Computed values

Q: What does DFT (r2SCAN) give for Zn2La2Si (space group C2/m)?
A: The Drude plasma energy ħΩ_p is 2.26 eV, the root-mean-square Fermi velocity is 2.56 ×10⁵ m/s, the ρ0 × λ is 27.0 ×10⁻¹⁶ Ω m², the minimum unscreened plasma frequency is 2.03 eV, the largest principal plasma frequency is 2.49 eV and the resistivity scaling figure of merit ρλ for the best axis is 22.6 ×10⁻¹⁶ Ω m².

Q: What does DFT (r2SCAN) give for Ga2Ca2Ba (space group C2/m)?
A: The electronic density of states at the Fermi level N(EF) is 0.73 per eV per atom.

Task: estimate the r²SCAN+rVV10 shifted to the HSE06 gap result for ZnLiCsPo2 (space group I-4m2).
Answer: refractive index perpendicular to the c axis at 589 nm 3.01 and refractive index along the c axis at 589 nm 2.91

Q: What does r²SCAN+rVV10 give for BiNaFr2 (space group P63/mmc)?
A: The electron mass m* in the basal (ab) plane is 0.090 m_0 and the effective electron mass in the c direction is 0.13 m_0.

Q: What does optB88-vdW give for Ag substituting for Pb (site 2 of 2) in Pb3CdTe4 (space group Cmmm) (1 in 12) (remark: doubtful: it includes the strain energy of another functional's geometry)?
A: The substitution energy is 1.46 eV.

Task: estimate the MACE-MPA-0 (machine-learned potential) result for TaHf2S5Te (space group Cm) (remark: doubtful: it includes the strain energy of another functional's geometry).
Answer: formation energy from the elements -1.27 eV atom⁻¹

Task: estimate the r²SCAN with HSE06 band edges result for an O vacancy (V_O) in Ta2Ba4O9 (space group P63/m) (site multiplicity 6, Wyckoff letter h, frac. coords 0.47 0.05 0.25) (remark: From another starting structure this defect rearranged the whole cell, so a lower form exists, its energies are upper limits, and its levels may be wrong).
Answer: unpaired-electron count n_unp at a net charge of +2 0.00, unpaired-electron count n_unp at a net charge of +1 1, unpaired-electron count n_unp at a net charge of 0 0.00 and unpaired-electron count n_unp at a net charge of -1 1

Q: What does DFT (r2SCAN) give for AuV7 (space group Pm-3)?
A: The Drude plasma energy ħΩ_p is 3.97 eV, the root-mean-square Fermi velocity is 2.64 ×10⁵ m/s and the ρ0 × λ is 8.86 ×10⁻¹⁶ Ω m².

Q: What does DFT (r2SCAN) give for Hf8C5N3 (space group R-3m)?
A: The 450 nm reflectance is 27 %, the 550 nm reflectance is 21 %, the 633 nm reflectance is 27 % and the 650 nm reflectance is 29 %.

Q: What does DFT (r2SCAN) give for ZrSn2O6 (space group P-31m) (at 300 K)?
A: The median heat-carrier MFP is 76 nm, the v_median of heat-carrying phonons is 3.5 km s⁻¹ and the median lifetime of heat-carrying phonons is 19 ps.

Task: estimate the r²SCAN+rVV10 result for C6H3KN2O4 (space group Cc).
Answer: conduction-band effective mass 12° off the bc-plane normal 1.0 m_0, effective mass of electrons at an angle of 12° to the crystallographic c axis 3.7 m_0 and conduction-band effective mass along b 12 m_0

Task: estimate the DFT (r2SCAN) result for LaMnNiP2 (space group I-4m2).
Answer: volume-normalised absorption cross-section of a small spherical particle in water over 400–700 nm 18 μm²/μm³ and volume-normalised absorption cross-section of a small spherical particle in water over 700–1350 nm 6.7 μm²/μm³

Q: What does hybrid DFT (HSE06) give for K6NaF8 (space group P-31m)?
A: The maximum magnitude of the atomic-sphere moment μ(F) is 0.13 μB.

Q: What does MS1 give for the AgRb5As2 (11-20) surface (space group R-3m) (thickness t = 8.9 Å)?
A: The surface ionization potential is 2.35 eV.

Q: What does strained cells' levels (r²SCAN, without spin-orbit coupling) give for GaRa3N3 (space group Pnma) (temperature: 900, bands: hse06, carriers: electrons, doping: 19)?
A: The deformation potential Ξ of the conduction band is 1.7 eV.

Task: estimate the DFT (PBEsol) result for Al2MnNb (space group Imm2).
Answer: V/N 13.9 Å³ per atom

Task: estimate the r²SCAN+U result for LaCrSeO6 (space group P-31c) (at 600 K).
Answer: lattice thermal conductivity along the a axis 4.2 W/m-K, κL along b 4.2 W/m-K and c-axis lattice thermal conductivity 2.8 W/m-K

Q: What does DFT (r2SCAN) give for TiHfSr2O6 (space group Pc)?
A: The magnetization M is 0.00 μB per atom.

Q: What does DFT (r2SCAN) give for YNbO8Te2 (space group Cmce)?
A: The V/N is 14.0 Å³ per atom.

Q: What does DFT (PBEsol) give for PbCsBr3 (space group Cmcm) ((010) in-plane biaxial strain of +1.2%)?
A: The lowest q = 0 optical phonon frequency ν_opt (minus sign if imaginary) is 24.30 1/cm, the relative permittivity εr (electronic contribution, averaged over directions) is 4.300 and the orientationally averaged refractive index in the long-wavelength limit is 2.074.

Q: What does hybrid DFT (HSE06) give for PtSrSi3 (space group I4mm)?
A: The V/N is 18.4 Å³ per atom.

Q: What does DFT (r2SCAN) give for CdK2O2 (space group Pbcn)?
A: The ion-clamped dielectric constant is 3.34, the ε_ion is 6.60, the n is 1.83, the n_max − n_min is 0.190, the normal-incidence reflectivity from ε∞ is 0.086 and the electronic polarisability is 9.99 Å³ per formula unit.

Q: What does r²SCAN+rVV10 give for SrAgSbTe3 (space group P21/m)?
A: The V/N is 31.4 Å³ per atom.

Q: What does DFT (PBEsol) give for VBiO5 (space group C2/c)?
A: The lowest q = 0 optical phonon frequency ν_opt (minus sign if imaginary) is 31.15 1/cm.